Q: What does PBEsol+DMFT give for Co2B (C2/m)?
A: The electronic specific heat coefficient is 27.702 mJ/(mol K²).
In the lab, Co2B (I4/mcm) shows a Sommerfeld coefficient of 13.401 mJ/(mol K²).

Q: What does PBEsol+DMFT give for Ni5LiP (P4/mmm) (under uniaxial strain of +4.5% in the [110] direction, other dimensions fixed)?
A: The electronic specific heat coefficient is 30.282 mJ/(mol K²).

Task: estimate the PBEsol+DMFT result for VSiSe (P4/nmm).
Answer: electronic specific heat coefficient 5.154 mJ/(mol K²)

Task: estimate the PBEsol+DMFT result for a (111)-oriented slab of Ir3Rh (with a thickness of about 9 Å).
Answer: electronic specific heat coefficient 11.868 mJ/(mol K²)

Q: What does PBEsol+DMFT give for Ni3In2Se2 (R-3m)?
A: The electronic specific heat coefficient is 10.549 mJ/(mol K²).

Task: estimate the PBEsol+DMFT result for NbCoP (Pnma).
Answer: electronic specific heat coefficient 6.822 mJ/(mol K²)

Q: What does PBEsol+DMFT give for Hf2FeIr (P4/mmm)?
A: The electronic specific heat coefficient is 22.820 mJ/(mol K²).

Task: estimate the PBEsol+DMFT result for Mo2V2FeCoGa2 (P-4m2) (same cell size and shape as Mo2Mn2FeCoGa2).
Answer: electronic specific heat coefficient 48.072 mJ/(mol K²)

Q: What does PBEsol+DMFT give for Ti3Sn (Pm-3m)?
A: The electronic specific heat coefficient is 18.484 mJ/(mol K²).

Q: What does PBEsol+DMFT give for Co3Si (P6_3/mmc) ([1-100] axis strained uniaxially by +3%)?
A: The electronic specific heat coefficient is 20.844 mJ/(mol K²).

Task: estimate the PBEsol+DMFT result for V3Mo2 (Fmmm).
Answer: electronic specific heat coefficient 14.495 mJ/(mol K²)

Task: estimate the PBEsol+DMFT result for W3Co2Al3 (P-62m).
Answer: electronic specific heat coefficient 9.464 mJ/(mol K²)

Q: What does PBEsol+DMFT give for WMo2O8 (P-3m1) (+3% biaxial strain in the (0001) plane)?
A: The electronic specific heat coefficient is 11.62 mJ/(mol K²).

Q: What does PBEsol+DMFT give for SrRu2P2 (I4/mmm)?
A: The electronic specific heat coefficient is 4.060 mJ/(mol K²).

Q: What does PBEsol+DMFT give for Co4PtNi4 (I4/mmm)?
A: The electronic specific heat coefficient is 211.41 mJ/(mol K²).

Q: What does PBEsol+DMFT give for CoOs3Ga (Cm)?
A: The electronic specific heat coefficient is 14.285 mJ/(mol K²).

Task: estimate the PBEsol+DMFT result for L12 TiCo3 (Pm-3m) (-1.5% (110) biaxial strain).
Answer: electronic specific heat coefficient 21.096 mJ/(mol K²)

Task: estimate the PBEsol+DMFT result for a (0001)-oriented slab of Pd3Ni (thickness ≈ 9 Å, Zn substituted for the outermost Pd).
Answer: electronic specific heat coefficient 8.544 mJ/(mol K²)

Q: What does PBEsol+DMFT give for MnH2 (I4/mmm) (at a pressure of 10 GPa) (remark: not the ground state)?
A: The electronic specific heat coefficient is 13.551 mJ/(mol K²).

Q: What does PBEsol+DMFT give for NiSeS (R-3m)?
A: The electronic specific heat coefficient is 3.468 mJ/(mol K²).

Task: estimate the PBEsol+DMFT result for VCrC (P-31m).
Answer: electronic specific heat coefficient 7.029 mJ/(mol K²)

Q: What does PBEsol+DMFT give for Pt2RhCoAl4 (Cmmm)?
A: The electronic specific heat coefficient is 7.296 mJ/(mol K²).

Task: estimate the PBEsol+DMFT result for Pb2ZrNbO6 (R3m).
Answer: electronic specific heat coefficient 12.53 mJ/(mol K²)

Q: What does PBEsol+DMFT give for the (010) surface of BaVS3 (Cmc21) (5.7 Å film)?
A: The electronic specific heat coefficient is 29.225 mJ/(mol K²).